Computed values

BiReO4 (Cmcm) | DFT (r2SCAN) | distance to the convex hull 3 meV atom⁻¹ | cohesion energy 5.11 eV per atom | electronic density of states at the Fermi level N(E_F) 0.17 per eV per atom | γ_band 2.34 mJ/(mol K²) | crystal density 9.57 g/cm³ | ΔE_f with SOC -1.496 eV per atom
Sn22GdSbO48 (No. 35) | a learned potential, harmonic, on a structure that the potential relaxed and DFT didn't | first phononic band gap edge ratio from a machine-learned interatomic potential (upper/lower, 1 when there is no gap) 1.19 | MLIP zero-point energy E_ZPE 73.4 meV atom⁻¹ | S_vib (298 K, MLIP) 1253 J/(mol K)
Au3InSn3 (R-3) | DFT (r2SCAN) | distance to the convex hull 104 meV atom⁻¹ | cohesion energy 3.27 eV per atom | electronic density of states at the Fermi level N(E_F) 0.37 per eV per atom | γ_band 6.16 mJ/(mol K²) | crystal density 10.07 g/cm³ | ΔE_f with SOC -0.064 eV per atom
Ti6ZnGa (Pm-3) | PBEsol+DMFT | γ 10.968 mJ/(mol K²)
VLiPO4 (No. 63) | r²SCAN+U | isochoric heat capacity C_V at T = 50 K 9.1 J/(mol K) | isochoric heat capacity C_V at T = 100 K 38.5 J/(mol K) | isochoric heat capacity C_V at T = 200 K 86.8 J/(mol K) | isochoric heat capacity C_V at T = 298 K 115.5 J/(mol K) | isochoric heat capacity C_V at T = 600 K 152.6 J/(mol K) | isochoric heat capacity C_V at T = 1000 K 165.9 J/(mol K)
Nb2ZrGe2 (No. 127) | DFT (r2SCAN) | distance to the convex hull 99 meV atom⁻¹ | cohesion energy 5.89 eV per atom | electronic density of states at the Fermi level N(E_F) 0.26 per eV per atom | γ_band 3.05 mJ/(mol K²) | crystal density 8.01 g/cm³
GaAg2Se2S (No. 9) | DFT (r2SCAN) | distance to the convex hull 78 meV atom⁻¹ | cohesion energy 3.12 eV per atom | electronic density of states at the Fermi level N(E_F) 0.61 per eV per atom | γ_band 8.58 mJ/(mol K²) | crystal density 5.45 g/cm³
MgZn2Ga (P4/mmm) | DFT (r2SCAN) | distance to the convex hull 82 meV atom⁻¹ | cohesion energy 1.92 eV per atom | electronic density of states at the Fermi level N(E_F) 0.29 per eV per atom | γ_band 2.72 mJ/(mol K²) | crystal density 5.75 g/cm³